DFT results

Task: estimate the DFT-r2SCAN result for BaCu₂SiSeS₃ [P1].
Answer: ratio of bulk modulus to shear modulus 2.41, vl 3.89 km s⁻¹, sound velocity vT (shear mode) 2.01 km s⁻¹, average sound speed v_avg 2.25 km s⁻¹, Debye temperature θD 236 K and glass limit of κ_lat 0.55 W/m·K

Q: What does DFT-r2SCAN give for V5W5Cr2 [C2/m] (remark: metallic, and in good metals electrons carry most of the heat)?
A: The ratio of bulk modulus to shear modulus is 2.78, the vl is 5.49 km s⁻¹, the sound velocity vT (shear mode) is 2.71 km s⁻¹, the average sound speed v_avg is 3.04 km s⁻¹, the Debye temperature θD is 375 K and the glass limit of κ_lat is 1.0 W/m·K.